Calculated properties

NiTeSe in P3m1, trigonal / r²SCAN+rVV10 / unscreened plasma frequency 4.52 eV / r.m.s. Fermi speed 6.23 ×10⁵ m/s / resistivity–mean free path product (ρλ) 16.1 ×10⁻¹⁶ Ω m² / minimum unscreened plasma frequency 4.41 eV / Drude plasma energy (maximum over directions) 4.57 eV / ρλ product along the best axis 15.9 ×10⁻¹⁶ Ω m²
Sr₂Pd₄CuP₃ in P4̄m2, tetragonal / DFT (r2SCAN) / E_f -0.78 eV per atom
rock-salt thorium mononitride in Fm3̄m, cubic / DFT (LDA) / ρ_calc 12.33 g/cc / ΔE vs. competing phases -130 meV/atom / DOS at the Fermi level 0.51 per eV per atom [experiment: density 11.9 g/cm³]
Ac₂AuO₂ in I4/mmm, tetragonal / DFT (r2SCAN) / resistivity–mean free path product along the worst axis 183 ×10⁻¹⁶ Ω m²
KCeF₄ in Pnma, orthorhombic / r²SCAN+U / Ce atomic magnetic moment μ(Ce) 0.94 μ_B
IGZO in P2/m, monoclinic, tin–tungsten defect pair (Sn_Ga–W_In), atomically ordered alloy / hybrid DFT (HSE06) (remark: Sn_Ga–W_In(+2) can rearrange into a lower defect) / association energy (positive means attraction) for Sn_Ga• + W_In• → (Sn_Ga-W_In)•• -0.28 eV
amorphous Si-N-O (40 at.% N and 20 at.% O, balance Si), carbon in an interstitial position, averaged over sites / hybrid DFT (HSE06) (remark: this method missed its lab check in oxides; a learned potential made the glass) / vertical defect level above E_v, charge state 0 to -1 4.18 eV / E_C − E_t, vertical transition 0 → -1 0.50 eV / vertical defect level above E_v, charge state -1 to 0 1.49 eV / E_C − E_t, vertical transition -1 → 0 3.19 eV / vertical defect level above E_v, charge state -2 to -1 1.99 eV / E_C − E_t, vertical transition -2 → -1 2.67 eV
AgScP₂Se₆ in P3̄1c, trigonal, iodine substitutional on selenium / r²SCAN+rVV10 with HSE06 band edges (remark: further charges may be stable) / spectral width of the emission at T = 300 K (e⁻ capture, initial q = +1) 0.41 eV
SmMn₆Sn₄Ge₂ in P6/mmm, hexagonal / DFT (r2SCAN) / cell volume per atom 18.2 Å3/atom
RbBiSeS in R3m, rhombohedral / r²SCAN+rVV10 / Bi–S nearest-neighbor distance 2.87 Å / Bi–Se nearest-neighbor distance 2.94 Å / Rb–S nearest-neighbor distance 3.34 Å
InGaB2P4 in P1 / DFT-PBEsol / configurational energy (Amm2 ordering taken as zero) -6.956 meV/atom
Cs₂PdCl₂F₂ in Cmmm, orthorhombic / hybrid DFT (HSE06) / theoretical band-gap energy 3.47 eV
Pd7Se4 in P21212 / DFT (r2SCAN) / superconducting gap Δ 0.030 meV / λ_L 100 nm / coherence length in the superconducting state 1400 nm / electronic specific heat coefficient γ including electron-phonon enhancement 16 mJ/(K² mol of formula units) / N(E_F) for both spins 0.44 per eV per atom / plasma frequency 2.3 eV
Pb₂HgS₂I₂ in C2/m, monoclinic, (010) facet, slab thickness = 11.1 Å / TM / conduction band minimum below the vacuum level 3.49 eV
Sr₃Pt₇Zn₂ in R3̄m, rhombohedral / DFT (r2SCAN) / Re(ε) at 633 nm -5.4 / ε″(633 nm) 23
Mg₅In₆ in P1̄, triclinic / DFT (r2SCAN) / single-crystal elastic constant C24 -0.2 GPa / single-crystal elastic constant C25 1.6 GPa / single-crystal elastic constant C26 -0.2 GPa / single-crystal elastic constant C34 -0.6 GPa / single-crystal elastic constant C35 -2.4 GPa / single-crystal elastic constant C36 0.1 GPa